Simulation summary

Calculations on SnGeTe2 (space group R-3m) with r2SCAN+rVV10 (remark: has imaginary modes) yield a most imaginary phonon frequency of -72 cm-1.
Calculations on Ba3GeTe4 (space group Pmn21, no. 31) with r2SCAN+rVV10 (remark: has imaginary modes) yield a most imaginary phonon frequency of -37 cm-1, a highest phonon frequency of 170 cm-1 and a highest longitudinal phonon frequency at gamma of 170 cm-1.
With r2SCAN, we obtain for Mg3CrN3 (space group Cmcm, no. 63) (remark: has imaginary modes) a most imaginary phonon frequency of -38 cm-1, a highest phonon frequency of 903 cm-1 and a highest longitudinal phonon frequency at gamma of 899 cm-1.
Calculations on Hf2SnF11 (space group Ibam, no. 72) with r2SCAN (remark: has imaginary modes) yield a most imaginary phonon frequency of -33 cm-1 and a highest phonon frequency of 674 cm-1.
With r2SCAN+rVV10, we obtain for Ba3SiO (space group Imma, no. 74) (remark: has imaginary modes) a most imaginary phonon frequency of -24 cm-1.
With r2SCAN, we obtain for TlAl(SO4)2 (space group P-3m1, no. 164) (remark: has imaginary modes) a most imaginary phonon frequency of -140 cm-1 and a highest phonon frequency of 1307 cm-1.
With r2SCAN+U, we obtain for SrAg2NiF6 (space group P21/c) (remark: has imaginary modes) a most imaginary phonon frequency of -16 cm-1, a highest phonon frequency of 459 cm-1 and a highest longitudinal phonon frequency at gamma of 458 cm-1.
With r2SCAN, we obtain for Ba4LaTiNb3O15 (space group P3m1) (remark: has imaginary modes) a most imaginary phonon frequency of -99 cm-1, a highest phonon frequency of 856 cm-1 and a highest longitudinal phonon frequency at gamma of 856 cm-1.
Calculations on W2B (space group I4/mcm, no. 140) with r2SCAN (remark: has imaginary modes) yield a most imaginary phonon frequency of -74 cm-1 and a highest phonon frequency of 589 cm-1.
With r2SCAN, we obtain for Sb2O5 (space group Cmmm, no. 65) (remark: has imaginary modes) a most imaginary phonon frequency of -138 cm-1.
Calculations on β-NaN3 with r2SCAN (remark: has imaginary modes) yield a most imaginary phonon frequency of -38 cm-1, a highest phonon frequency of 2275 cm-1 and a highest longitudinal phonon frequency at gamma of 2274 cm-1.
With r2SCAN, we obtain for BaAg2ZnF6 (space group P21/c) (remark: has imaginary modes) a most imaginary phonon frequency of -52 cm-1, a highest phonon frequency of 448 cm-1 and a highest longitudinal phonon frequency at gamma of 447 cm-1.